DFT results

| Formula | Symmetry | Method | Result |
|---|---|---|---|
| Ba2CrH7 | C2/c | r2SCAN | Cr-site V_zz 1.26 ×10²¹ V/m²; η of the EFG at Cr 0.14; absolute value of eQV_zz/h at the chromium nucleus 4.57 MHz; position of the highest-frequency peak in the chromium NQR spectrum 2.29 MHz |
| Li2Ca3Cl8 | Cmce | r²SCAN+rVV10 | Li-site V_zz 0.058 ×10²¹ V/m²; η of the EFG at Li 0.62; absolute value of eQV_zz/h at the lithium nucleus 0.056 MHz; position of the highest-frequency peak in the lithium NQR spectrum 0.030 MHz |
| RbGdMnS3 | Cmcm | r²SCAN+rVV10 | Rb-site V_zz 1.78 ×10²¹ V/m²; η of the EFG at Rb 0.37; absolute value of eQV_zz/h at the rubidium nucleus 5.73 MHz; position of the highest-frequency peak in the rubidium NQR spectrum 2.93 MHz; Gd-site V_zz 8.77 ×10²¹ V/m²; η of the EFG at Gd 0.50 |
| Ba2CeZnSe5 | Cmc21 | r²SCAN+rVV10 | Zn-site V_zz 5.00 ×10²¹ V/m²; η of the EFG at Zn 0.67; absolute value of eQV_zz/h at the zinc nucleus 14.7 MHz; position of the highest-frequency peak in the zinc NQR spectrum 4.12 MHz |
| Na6BaO4 | P42/nmc | r2SCAN | Ba-site V_zz 5.47 ×10²¹ V/m²; η of the EFG at Ba 0.00; absolute value of eQV_zz/h at the barium nucleus 31.2 MHz; position of the highest-frequency peak in the barium NQR spectrum 15.6 MHz; O-site V_zz -3.04 ×10²¹ V/m²; η of the EFG at O 0.39 |
| ZrZnAl2 | P4/mmm | r2SCAN | Zr-site V_zz 0.89 ×10²¹ V/m²; η of the EFG at Zr 0.00; absolute value of eQV_zz/h at the zirconium nucleus 3.78 MHz; position of the highest-frequency peak in the zirconium NQR spectrum 1.13 MHz; Zn-site V_zz 4.72 ×10²¹ V/m²; η of the EFG at Zn 0.00 |
| TiIrPdAl | I-4m2 | r2SCAN | Ti-site V_zz -0.29 ×10²¹ V/m²; η of the EFG at Ti 0.00; absolute value of eQV_zz/h at the titanium nucleus 1.71 MHz; position of the highest-frequency peak in the titanium NQR spectrum 0.366 MHz; η of the EFG at Pd 0.00 |
| Y2Sc2Ga2O | I4/mmm | r2SCAN | Y-site V_zz 2.33 ×10²¹ V/m²; η of the EFG at Y 0.00; Sc-site V_zz -2.41 ×10²¹ V/m²; η of the EFG at Sc 0.30; absolute value of eQV_zz/h at the scandium nucleus 12.8 MHz; position of the highest-frequency peak in the scandium NQR spectrum 2.73 MHz |
| Nd7MnBr12 | R-3 | r²SCAN+rVV10 | Mn-site V_zz 1.26 ×10²¹ V/m²; η of the EFG at Mn 0.00; absolute value of eQV_zz/h at the manganese nucleus 10.0 MHz; position of the highest-frequency peak in the manganese NQR spectrum 3.01 MHz |
| Ba5SiBi2 | Pnma | r²SCAN+rVV10 | Si-site V_zz 1.80 ×10²¹ V/m²; η of the EFG at Si 0.63; Bi-site V_zz 10.4 ×10²¹ V/m²; η of the EFG at Bi 0.86; absolute value of eQV_zz/h at the bismuth nucleus 106 MHz; position of the highest-frequency peak in the bismuth NQR spectrum 16.6 MHz |
| Pt2Cu5Al | Pbam | r2SCAN | Al-site V_zz 2.65 ×10²¹ V/m²; η of the EFG at Al 0.09; absolute value of eQV_zz/h at the aluminum nucleus 9.40 MHz; position of the highest-frequency peak in the aluminum NQR spectrum 2.81 MHz |
| SmCoSb2 | P4/nmm | r2SCAN | Co-site V_zz -2.15 ×10²¹ V/m²; η of the EFG at Co 0.95; absolute value of eQV_zz/h at the cobalt nucleus 21.8 MHz; position of the highest-frequency peak in the cobalt NQR spectrum 4.22 MHz |
| Fr3Sb5O9 | P31m | r²SCAN+rVV10 | Fr-site V_zz 5.52 ×10²¹ V/m²; η of the EFG at Fr 0.38 |
| YAgIn | Pnma | r2SCAN | Y-site V_zz -2.47 ×10²¹ V/m²; η of the EFG at Y 0.35; Ag-site V_zz 6.44 ×10²¹ V/m²; η of the EFG at Ag 0.04; In-site V_zz 12.4 ×10²¹ V/m²; η of the EFG at In 0.00 |
| Tl2Po5 | C2/m | r²SCAN+rVV10 | Tl-site V_zz 8.09 ×10²¹ V/m²; η of the EFG at Tl 0.63 |
| Pr2H4S | R-3m | r2SCAN | S-site V_zz -0.055 ×10²¹ V/m²; η of the EFG at S 0.00; absolute value of eQV_zz/h at the sulfur nucleus 0.092 MHz; position of the highest-frequency peak in the sulfur NQR spectrum 0.046 MHz |
| ZrTi2SnC | P4/mmm | r2SCAN | Zr-site V_zz -19.6 ×10²¹ V/m²; η of the EFG at Zr 0.03; absolute value of eQV_zz/h at the zirconium nucleus 83.5 MHz; position of the highest-frequency peak in the zirconium NQR spectrum 25.1 MHz; Ti-site V_zz -11.9 ×10²¹ V/m²; η of the EFG at Ti 0.34 |
| LaRuIn | C2/m | r2SCAN | La-site V_zz -5.01 ×10²¹ V/m²; η of the EFG at La 0.72; absolute value of eQV_zz/h at the lanthanum nucleus 24.9 MHz; position of the highest-frequency peak in the lanthanum NQR spectrum 5.05 MHz; Ru-site V_zz 10.8 ×10²¹ V/m²; η of the EFG at Ru 0.18 |
| CoPt8Cu2 | C2/m | r2SCAN | Co-site V_zz 4.42 ×10²¹ V/m²; η of the EFG at Co 0.41; absolute value of eQV_zz/h at the cobalt nucleus 44.9 MHz; position of the highest-frequency peak in the cobalt NQR spectrum 9.45 MHz; Cu-site V_zz -0.93 ×10²¹ V/m²; η of the EFG at Cu 0.83 |
| Ca2Pt3AuSn4 | P-4m2 | r2SCAN | Ca-site V_zz 0.59 ×10²¹ V/m²; η of the EFG at Ca 0.60; absolute value of eQV_zz/h at the calcium nucleus 0.584 MHz; position of the highest-frequency peak in the calcium NQR spectrum 0.121 MHz |
| TlGdS2 | R-3m | r²SCAN+rVV10 | Tl-site V_zz -7.11 ×10²¹ V/m²; η of the EFG at Tl 0.00; Gd-site V_zz 4.18 ×10²¹ V/m²; η of the EFG at Gd 0.03; absolute value of eQV_zz/h at the gadolinium nucleus 128 MHz; position of the highest-frequency peak in the gadolinium NQR spectrum 64.1 MHz |
| BiZrS2 | R-3m | r2SCAN | Bi-site V_zz 69.5 ×10²¹ V/m²; η of the EFG at Bi 0.00; absolute value of eQV_zz/h at the bismuth nucleus 709 MHz; position of the highest-frequency peak in the bismuth NQR spectrum 118 MHz; Zr-site V_zz -4.27 ×10²¹ V/m²; η of the EFG at Zr 0.00 |
| SrCuScS3 | Cmcm | r2SCAN | Sr-site V_zz 1.55 ×10²¹ V/m²; η of the EFG at Sr 0.07; absolute value of eQV_zz/h at the strontium nucleus 11.4 MHz; position of the highest-frequency peak in the strontium NQR spectrum 1.90 MHz; Cu-site V_zz 0.88 ×10²¹ V/m²; η of the EFG at Cu 0.82 |
| Zr4InGe | P4/mcc | r2SCAN | Zr-site V_zz 5.44 ×10²¹ V/m²; η of the EFG at Zr 0.40; absolute value of eQV_zz/h at the zirconium nucleus 23.2 MHz; position of the highest-frequency peak in the zirconium NQR spectrum 6.75 MHz; In-site V_zz 8.91 ×10²¹ V/m²; η of the EFG at In 0.00 |
| BaIn4Sn2 | P42/mnm | r2SCAN | Ba-site V_zz -2.79 ×10²¹ V/m²; η of the EFG at Ba 0.22; absolute value of eQV_zz/h at the barium nucleus 15.9 MHz; position of the highest-frequency peak in the barium NQR spectrum 8.03 MHz; In-site V_zz -2.94 ×10²¹ V/m²; η of the EFG at In 0.05 |
| MnPd15Sb4 | P4/mmm | r2SCAN | Mn-site V_zz 1.16 ×10²¹ V/m²; η of the EFG at Mn 0.00; absolute value of eQV_zz/h at the manganese nucleus 9.23 MHz; position of the highest-frequency peak in the manganese NQR spectrum 2.77 MHz |
| La2Pd3Si | Pmm2 | r2SCAN | Si-site V_zz 4.32 ×10²¹ V/m²; η of the EFG at Si 0.01 |
| LiTaO3 | R3m | r2SCAN | Li-site V_zz 0.079 ×10²¹ V/m²; η of the EFG at Li 0.00; absolute value of eQV_zz/h at the lithium nucleus 0.076 MHz; position of the highest-frequency peak in the lithium NQR spectrum 0.038 MHz; Ta-site V_zz 6.85 ×10²¹ V/m²; η of the EFG at Ta 0.00 |
| CaYRh2 | P4/mmm | r2SCAN | Rh-site V_zz -0.04 ×10²¹ V/m²; η of the EFG at Rh 0.00 |
| NaAgCd2Cl6 | C2/c | r²SCAN+rVV10 | Cd-site V_zz -8.31 ×10²¹ V/m²; η of the EFG at Cd 0.82 |
| Na2MgHfTe4 | P2/m | r²SCAN+rVV10 | Mg-site V_zz 0.63 ×10²¹ V/m²; η of the EFG at Mg 0.13; absolute value of eQV_zz/h at the magnesium nucleus 3.04 MHz; position of the highest-frequency peak in the magnesium NQR spectrum 0.910 MHz; Hf-site V_zz -9.04 ×10²¹ V/m²; η of the EFG at Hf 0.47 |
| K2Cu2HfSe4 | C2/m | r2SCAN | K-site V_zz -1.22 ×10²¹ V/m²; η of the EFG at K 0.03; absolute value of eQV_zz/h at the potassium nucleus 1.78 MHz; position of the highest-frequency peak in the potassium NQR spectrum 0.890 MHz; Cu-site V_zz 1.40 ×10²¹ V/m²; η of the EFG at Cu 0.78 |